Crystal; Symmetry; Method; Result
GdFe₂Ge₂; I4/mmm, #139; r²SCAN; "energy above hull 0.0 meV/atom; cohesive energy 4.67 eV/atom; states at Fermi level 0.34 per eV per atom; unenhanced Sommerfeld coefficient 4.00 mJ/(mol K²); density 8.14 g/cm³"
LaAcO₂Te; I4mm, #107; r²SCAN; "vibrational entropy (50 K) 23.0 J/(mol K); vibrational entropy (100 K) 62.0 J/(mol K); vibrational entropy (200 K) 121.5 J/(mol K); vibrational entropy (298 K) 164.0 J/(mol K); vibrational entropy (600 K) 246.0 J/(mol K); vibrational entropy (1000 K) 309.0 J/(mol K)"